formula; symmetry; method; result; expt.
hexagonal tantalum disilicide; -; Eliashberg theory (on r2SCAN's linear response, with PBEsol's spin-orbit correction); "linear specific heat coefficient γ_el (r2SCAN, incl. any SOC correction) 3.15 mJ/(mol K²); T_c (anisotropic Eliashberg, r2SCAN, any SOC correction included) 0.5 K; λ_ep 0.40; T_c (iso. Eliashberg, r2SCAN, incl. any SOC correction) 0.4 K; clean-limit London penetration depth (r2SCAN, with any spin-orbit correction) 64 nm; clean-limit coherence length (r2SCAN, with any SOC correction) 1100 nm"; Sommerfeld coefficient 3.21 mJ/(mol K²) (low-temperature specific heat)
Ag; Fm-3m; r2SCAN with the coupling to phonons; linear specific heat coefficient γ_el (r2SCAN, incl. any SOC correction) 0.70 mJ/(mol K²); Sommerfeld coefficient 0.646 mJ/(mol K²) (low-temperature specific heat)